crystal & space group & method & result \\
\hline
SrCaZr3O8 & Cm, no. 8 & MACE-MPA-0 (machine-learned potential) & volume of the unit cell 399.6 Å³; number of formula units Z 2; volume per atom 15.37 Å³ \\
CaZrIr & P4/nmm, no. 129 & DFT (PBEsol) & volume of the unit cell 144.3 Å³; number of formula units Z 2 \\
Rb4Ge3Si & P-43n, no. 218 & r2SCAN meta-GGA & volume of the unit cell 2303 Å³; number of formula units Z 8; volume per atom 35.99 Å³ \\
Li4SrMg4 & I4/mmm & r2SCAN meta-GGA & volume of the unit cell 443.2 Å³; number of atoms in the cell 18 \\
ErCrO3 & Pnma, no. 62 & r²SCAN+U+rVV10 & volume of the unit cell (Z = 4) 212.8 Å³ \\
cubic perovskite BaVO3 & - & DFT (PBE) & volume of the unit cell 61.55 Å³; number of atoms in the cell 5 \\
KPtF6 & R-3m, no. 166 & r²SCAN+D3(BJ)+SOC & volume of the unit cell (hexagonal axes, 24 atoms) 351.3 Å³; volume per atom 14.64 Å³ \\
AlGeP & Cm & DFT-LDA & volume of the unit cell 250.9 Å³; number of formula units Z 4; volume per atom 20.91 Å³ \\
Ta4S9 & R3m & r²SCAN+rVV10 & volume of the unit cell (hexagonal axes) 882.6 Å³; number of formula units Z 3 \\
PbSi7C8 & P3m1, no. 156 & r2SCAN meta-GGA & volume of the unit cell 179.2 Å³; number of formula units Z 1 \\
Sr3La3AgCo7O21 & R3 & r2SCAN meta-GGA & volume of the unit cell (hexagonal axes) 1162 Å³; number of atoms in the cell 105 \\
NbPdNi2Si4 & Pm & SevenNet-l3i5 (machine-learned potential) & volume of the unit cell (Z = 1) 109.0 Å³ \\